With HSE06+D3, we obtain for rhombohedral Tl2PbTe2 in R-3m a total magnetic moment per atom of 0.00 Bohr magnetons per atom.
Calculations on rhombohedral Gd2NiRu3 in R-3m with r2SCAN yield a total magnetic moment per atom of 2.26 Bohr magnetons per atom.
With TPSS, we obtain for cubic Cs2KNiF6 in Fm-3m a total magnetic moment per atom of 0.10 Bohr magnetons per atom.
With r2SCAN, we obtain for orthorhombic Co5Ge in Cmmm a total magnetic moment per atom of 1.42 Bohr magnetons per atom.
With r2SCAN+U, we obtain for monoclinic CsTl2PuCl6 in P2_1/c a total magnetic moment per atom of 0.50 Bohr magnetons per atom.
With LDA, we obtain for cubic C4H12Br4FeN in F-43m a total magnetic moment per atom of 0.23 Bohr magnetons per atom.
Calculations on tetragonal MnCoFe2 in P4/mmm with WC yield a total magnetic moment per atom of 1.85 Bohr magnetons per atom.
With r2SCAN+rVV10, we obtain for orthorhombic Tl2MnCrS4 in Fddd a total magnetic moment per atom of 0.00 Bohr magnetons per atom.
With r2SCAN, we obtain for Sc3ZrCo8 in R3m a total magnetic moment per atom of 0.67 Bohr magnetons per atom.
With r2SCAN, we obtain for tetragonal Hf5Mn4Ir in P4/mmm a total magnetic moment per atom of 0.00 Bohr magnetons per atom.
Calculations on orthorhombic InAsSe in Pnma with HSE06 yield a total magnetic moment per atom of 0.00 Bohr magnetons per atom.
Calculations on Sc4HfZr3 in C2/m with r2SCAN yield a total magnetic moment per atom of 0.14 Bohr magnetons per atom.
Calculations on C16H36Cu2F12N6O4P2 in P-1 with r2SCAN+rVV10 yield a total magnetic moment per atom of 0.00 Bohr magnetons per atom.
With mBEEF, we obtain for tetragonal HfMnIr2Co2Ga2 in P-4m2 a total magnetic moment per atom of 0.64 Bohr magnetons per atom.
Calculations on rhombohedral Ce2SnAt2 in R-3m with r2SCAN+rVV10 yield a total magnetic moment per atom of 0.00 Bohr magnetons per atom.
Calculations on hexagonal MgW2MoN6 in P6_3/mmc with r2SCAN yield a total magnetic moment per atom of 0.00 Bohr magnetons per atom.